Computed values

Within r2SCAN+rVV10, ordered Ba$_{0.5}$Sr$_{0.5}$Cd$_{2}$N$_{2}$ in C2/m, no. 12 is found to have a cell volume V of 340.2 Å³ and a number of atoms in the cell of 20.
ZnCsCl$_{3}$ in C2/m, no. 12 was studied in r2SCAN+rVV10, where its cell volume V (Z = 4) equals 597.2 Å³ and its volume per atom equals 29.86 Å³.
Within PET-OMat-S (machine-learned potential), NiPd$_{2}$CoFe$_{2}$ in Amm2, no. 38 is found to have a cell volume V (Z = 2) of 153.6 Å³.
HfSr$_{2}$S$_{4}$ in I4/mmm, no. 139 was studied in DFT (LDA), where its cell volume V (Z = 2) equals 343.6 Å³ and its volume per atom equals 24.54 Å³.
Within DFT (r2SCAN), FrGaS2 in C2/c is found to have a cell volume V of 524.3 Å³ and a number of formula units Z of 4.
NiSiAs in Pbca, no. 61 was studied in DFT (r2SCAN), where its cell volume V equals 351.1 Å³ and its number of atoms in the cell equals 24.
BiPd$_{2}$ in I4/mmm, no. 139 was studied in DFT (r2SCAN), where its cell volume V equals 111.5 Å³ and its number of atoms in the cell equals 6.
Ga$_{6}$AsP$_{3}$Sb$_{2}$ in P1, no. 1 was studied in PET-OMat-S (machine-learned potential), where its cell volume V (12 atoms) equals 289.4 Å³ and its volume per atom equals 24.12 Å³.
Within DFT-PBEsol, Nb2CN in Amm2 is found to have a cell volume V (Z = 6) of 258.1 Å³.
Within PET-OMAD-S (machine-learned potential), Al$_{3}$Cu$_{2}$Sc in P6/mmm, no. 191 is found to have a cell volume V of 92.80 Å³, a number of formula units Z of 1 and a volume per atom of 15.47 Å³.
Within r2SCAN+U+rVV10, Sb2O3 in Pccn is found to have a cell volume V of 325.8 Å³, a number of formula units Z of 4 and a volume per atom of 16.29 Å³.
Within DFT (r2SCAN), WK$_{2}$As$_{2}$ in Ibam, no. 72 is found to have a cell volume V (20 atoms) of 606.8 Å³ and a volume per atom of 30.34 Å³.
Al$_{8}$Rh$_{3}$Ru in Immm, no. 71 was studied in BEEF-vdW, where its cell volume V equals 342.7 Å³ and its number of formula units Z equals 2.
Ni$_{2}$Ca$_{3}$Sr$_{2}$ in C2/m, no. 12 was studied in DFT (LDA), where its cell volume V (14 atoms) equals 386.5 Å³ and its volume per atom equals 27.61 Å³.
(C$_{3}$H$_{7}$N$_{6}$)$_{2}$Cl$_{2}$·H$_{2}$O in Cmc2$_{1}$, no. 36 was studied in r2SCAN+D4, where its cell volume V (148 atoms) equals 1388 Å³ and its volume per atom equals 9.380 Å³.
Within MACE-MPA-0+D3(BJ) (machine-learned potential), Ba2SrIn2P4 in C2/m is found to have a cell volume V of 497.1 Å³ and a number of atoms in the cell of 18.